First-principles data

Formula; Method; Electron barrier from the lower sheet into the upper [eV]
GeBi2Te4 on In2Se3-tet; r2SCAN+rVV10 with HSE06 band edges; -0.712
1L-magnesium iodide/1L-WTeS; r2SCAN+rVV10 with HSE06 band edges; 1.87
LaOCl on GeSe; r2SCAN+rVV10 with HSE06 band edges; 0.990
1L-platinum diselenide/1L-In2Se3-tet; r2SCAN+rVV10 with HSE06 band edges; -0.104